Computed values

formula	space group	theory	result
Ba2CdAs2	Ibam	HSE06	cell volume V 655.4 Å³; number of formula units Z 4; volume per atom 32.77 Å³
LiBe5H11	P2_1/c	r2SCAN	volume of the unit cell (Z = 4) 544.7 Å³
Bi3Sb5	R3m	PBE	unit cell volume (hexagonal axes, 24 atoms) 813.4 Å³
Hf2N	P4_2/mnm	CHGNet 0.3.0 (machine-learned potential)	cell volume V (6 atoms) 93.36 Å³
La4SnSe3	I4/mmm	r2SCAN+D3(BJ)	conventional cell volume 479.9 Å³; number of atoms in the cell 16
Mg2NiZn	Fm-3m	r2SCAN	volume of the unit cell (16 atoms) 243.2 Å³
MnN	F-43m	r2SCAN	volume of the unit cell 87.76 Å³; number of atoms in the cell 8
CdI2-type SiS2	P-3m1	rev-vdW-DF2	unit cell volume (3 atoms) 54.92 Å³
KSr2BiO5	Immm	r2SCAN	unit-cell volume (Z = 2) 305.9 Å³
fcc Au	-	PBE	unit-cell volume 71.71 Å³; number of atoms in the cell 4; volume per atom 17.93 Å³
Ba2ZnSi	R3m	HSE06	volume of the conventional unit cell (hexagonal axes) 452.6 Å³; number of formula units Z 3; volume per atom 37.72 Å³
ScIn5GaAl5O18	Cm	r2SCAN	volume of the unit cell (Z = 2) 706.8 Å³
Cu2Ga2Te3Se	C2	r2SCAN	unit-cell volume 414.1 Å³; number of atoms in the cell 16; volume per atom 25.88 Å³
Y2CdMgAs2O2	P-4m2	PBEsol	conventional cell volume 144.9 Å³; number of formula units Z 1
MgHgSe2	C2/c	PBEsol	unit-cell volume 390.1 Å³; number of formula units Z 4
HfSnGe2Si2N8	P1	PBEsol	cell volume (14 atoms) 163.1 Å³